Calculations on tetragonal La-Cu-Zn compound La$_{5}$Cu$_{2}$Zn (I4/mcm, no. 140) with r2SCAN yield a plasma energy of 2.26 eV, a Fermi velocity v$_{F}$ (rms) of 2.37 ×10⁵ m/s, a resistivity–mean free path product (ρλ) of 25.1 ×10⁻¹⁶ Ω m², a lowest free-carrier plasma energy of 2.21 eV, a highest plasma frequency ω$_{p}$ in any direction of 2.36 eV and a ρ$_{0λ}$ along the best axis of 24.5 ×10⁻¹⁶ Ω m².

With r2SCAN, we obtain for Ni4Be3Si (R-3m) a plasma energy of 5.86 eV, a Fermi velocity v$_{F}$ (rms) of 4.85 ×10⁵ m/s, a resistivity–mean free path product (ρλ) of 7.52 ×10⁻¹⁶ Ω m², a lowest free-carrier plasma energy of 5.36 eV, a highest plasma frequency ω$_{p}$ in any direction of 6.10 eV and a ρ$_{0λ}$ along the best axis of 7.13 ×10⁻¹⁶ Ω m².